Computed values

| compound | space group | theory | result |
|---|---|---|---|
| Nb2BaFr2O7 | C2/m, #12 | r2SCAN | per-atom electron population of the occupied Ba(5p) states 5.9; centre of gravity of the occupied Ba 5p states with respect to the top of the valence band -10.17 eV; per-atom electron population of the occupied Nb(4d) states 2.6; centre of gravity of the occupied Nb 4d states with respect to the top of the valence band -3.31 eV; per-atom electron population of the occupied O(2p) states 5.0; centre of gravity of the occupied O 2p states with respect to the top of the valence band -1.96 eV |
| PtRhNi2W | P21/m, #11 | r2SCAN | per-atom electron population of the occupied Pt(5d) states 8.9; occupied Pt 5d band centre relative to EF -4.26 eV |
| Ir2CrTiB2 | P-62m, #189 | r2SCAN | per-atom electron population of the occupied B(2p) states 2.7; occupied B 2p band centre relative to EF -5.21 eV |
| Pt4Sc3Ca | P4/mmm, #123 | r2SCAN | per-atom electron population of the occupied Sc(3d) states 1.8; occupied Sc 3d band centre relative to EF -3.09 eV; per-atom electron population of the occupied Pt(5d) states 9.1; occupied Pt 5d band centre relative to EF -3.59 eV |